Calculated properties

| Formula | Space group | measured | Functional | Result |
|---|---|---|---|---|
| Li8ReO6 | R-3 | - | DFT-r2SCAN | energy above hull (E_hull) 50 meV/atom; cohesive energy (E_coh) 4.43 eV atom⁻¹; mass density 4.43 g/cm^3; heat of formation with spin-orbit effects included -1.945 eV atom⁻¹ |
| Pb5Bi2Se8 | P-3m1 | - | r2SCAN+rVV10 | energy above hull (E_hull) 4 meV/atom; cohesive energy (E_coh) 3.40 eV atom⁻¹; mass density 7.98 g/cm^3; heat of formation with spin-orbit effects included -0.485 eV atom⁻¹ |
| ordered CaI0.5Br1.5 | P-3m1 | - | r2SCAN+rVV10 | energy above hull (E_hull) 7 meV/atom; cohesive energy (E_coh) 3.90 eV atom⁻¹; mass density 3.57 g/cm^3; heat of formation with spin-orbit effects included -2.171 eV atom⁻¹ |
| TlFeCrF6 | Cc | - | r2SCAN+U | energy above hull (E_hull) 30 meV/atom; mass density 4.72 g/cm^3; heat of formation with spin-orbit effects included -2.610 eV atom⁻¹ |
| Ra2CaPuO6 | C2/m | - | r2SCAN+U | energy above hull (E_hull) 0.0 meV/atom; mass density 8.29 g/cm^3 |
| Mn2Fe3V(PO4)6 | R3 | - | r2SCAN+U | energy above hull (E_hull) 18 meV/atom; mass density 3.38 g/cm^3 |
| LiTl3Ce2S6 | C2/m | - | r2SCAN+rVV10 | energy above hull (E_hull) 30 meV/atom; cohesive energy (E_coh) 4.36 eV atom⁻¹; mass density 5.88 g/cm^3; heat of formation with spin-orbit effects included -1.343 eV atom⁻¹ |
| maricite NaMnPO4 | Pnma | density 3.41 g/cm³ (natrophilite, single crystal) | r2SCAN+U | energy above hull (E_hull) 9 meV/atom; mass density 3.59 g/cm^3 |
| ordered In0.5Ga0.5Te0.5Se0.5 | P3m1 | - | r2SCAN+rVV10 | energy above hull (E_hull) 97 meV/atom; cohesive energy (E_coh) 3.18 eV atom⁻¹; mass density 5.43 g/cm^3; heat of formation with spin-orbit effects included -0.459 eV atom⁻¹ |
| Ca6InN5 | P63/mcm | - | DFT-r2SCAN | energy above hull (E_hull) 70 meV/atom; cohesive energy (E_coh) 4.04 eV atom⁻¹; mass density 3.18 g/cm^3 |
| Rb4PoS | R-3m | - | r2SCAN+rVV10 | energy above hull (E_hull) 30 meV/atom; cohesive energy (E_coh) 2.59 eV atom⁻¹; mass density 3.54 g/cm^3; heat of formation with spin-orbit effects included -1.085 eV atom⁻¹ |
| C7H13CoN12 | P-1 | - | r2SCAN+rVV10 | energy above hull (E_hull) 262 meV/atom; cohesive energy (E_coh) 4.41 eV atom⁻¹; mass density 1.77 g/cm^3 |